DFT results

formula, symmetry, theory, result
tetragonal Sc2HfZn, P4/mmm, r2SCAN meta-GGA, modulus of the Hf atomic spin moment with SO coupling 0.14 μ_B
monoclinic K2Np2HfSe6, C2/m, r2SCAN+rVV10, modulus of the Np atomic spin moment with SO coupling 3.54 μ_B; total spin moment (SOC included) 7.76 μB per formula unit
tetragonal TlNiTeO6, P4_2nm, r2SCAN+U, modulus of the Ni atomic spin moment with SO coupling 1.42 μ_B
orthorhombic Rb2Pt2RhS4, Fmmm, r2SCAN+rVV10, modulus of the Rh atomic spin moment with SO coupling 0.55 μ_B